When Li3TmCuO4 (Pmm2) is calculated with r2SCAN meta-GGA, the volume of the unit cell is 97.20 Å³ and the number of formula units Z is 1. When orthorhombic Ta₇In (Cmmm) is calculated with r2SCAN meta-GGA, the volume of the unit cell (Z = 2) is 294.6 Å³. When CsOsF6 (R-3m) is calculated with r2SCAN meta-GGA, the volume of the unit cell (hexagonal axes) is 441.2 Å³ and the number of formula units Z is 3. We ran r2SCAN+U on trigonal YFeSbO₆ (P312) and found that its volume of the unit cell is 111.3 Å³ and its number of atoms in the cell is 9. We ran MACE-MPA-0 (machine-learned potential) on monoclinic BaHfAs₂O₈ (C2/m) and found that its volume of the unit cell is 401.3 Å³, its number of atoms in the cell is 24 and its volume per atom is 16.72 Å³. When trigonal Cr₃NiPb₄ (P3̄m1) is calculated with DFT (PBEsol), the volume of the unit cell (Z = 1) is 166.3 Å³. When tetragonal SnSi₅ (I4̄m2) is calculated with GFN1-xTB (tight binding), the volume of the unit cell (12 atoms) is 280.7 Å³. We ran r2SCAN meta-GGA on tetragonal indium antimonate (InSbO₄) (I4₁md) and found that its volume of the unit cell is 294.5 Å³, its number of formula units Z is 4 and its volume per atom is 12.27 Å³. We ran OFR2 on orthorhombic ordered ZnS₀.₇₅Te₀.₂₅ (Amm2) and found that its volume of the unit cell (16 atoms) is 340.9 Å³. When trigonal LiPt₂Cu (P3̄m1) is calculated with r2SCAN meta-GGA, the volume of the unit cell (Z = 1) is 54.76 Å³. When monoclinic TaNbPt₂Pd₈ (C2/m) is calculated with r2SCAN+rVV10, the volume of the unit cell (24 atoms) is 362.0 Å³ and the volume per atom is 15.09 Å³. We ran r2SCAN meta-GGA on MgZr4Zn (P4/mmm) (remark: doubtful: it relaxed to a cell whose proportions differ from the given one's by over 8%) and found that its volume of the unit cell is 131.1 Å³ and its number of atoms in the cell is 6. We ran PET-OMAD-S (machine-learned potential) on Hg3STe2 (P63mc) and found that its volume of the unit cell (Z = 2) is 377.4 Å³. We ran r2SCAN+SOC on rhombohedral NbMo (R3̄m) and found that its volume of the unit cell (hexagonal axes, Z = 3) is 103.2 Å³. When Ta4FeTe4Se4 (F-43m) is calculated with r2SCAN meta-GGA (remark: not the ground state), the volume of the unit cell (52 atoms) is 1308 Å³. We ran WC on rhombohedral Sr₂AsBr (R3̄m) and found that its volume of the unit cell (hexagonal axes) is 385.2 Å³ and its number of formula units Z is 3. When monoclinic LaAu₃Ge (Cm) is calculated with BEEF-vdW (remark: doubtful: it relaxed to a cell whose proportions differ from the given one's by over 8%), the volume of the unit cell is 224.1 Å³ and the number of atoms in the cell is 10. We ran r2SCAN meta-GGA on NbMo2C2 (R-3m) and found that its volume of the unit cell (hexagonal axes) is 180.0 Å³ and its number of formula units Z is 3. When tetragonal RbKCa₂As₂ (P4mm) is calculated with DFT (PBEsol), the volume of the unit cell is 200.3 Å³ and the number of atoms in the cell is 6. When monoclinic Ca₄AuGa (C2/c) is calculated with r2SCAN meta-GGA, the volume of the unit cell (24 atoms) is 748.1 Å³. We ran DFT (PBE) on B2 MnPd (Pm-3m) and found that its volume of the unit cell is 29.99 Å³ and its number of formula units Z is 1. We ran r2SCAN meta-GGA on hexagonal Mg₃PdGa₃Sn₂ (P6̄2m) and found that its volume of the unit cell (Z = 1) is 181.3 Å³ and its volume per atom is 20.14 Å³. We ran HSE06 hybrid DFT on cubic Mg₃ZnN (Pm3̄m) and found that its volume of the unit cell is 77.76 Å³, its number of formula units Z is 1 and its volume per atom is 15.55 Å³. When Bi2SnO5 (Cmc21) is calculated with DFT (PBEsol), the volume of the unit cell (Z = 4) is 496.1 Å³.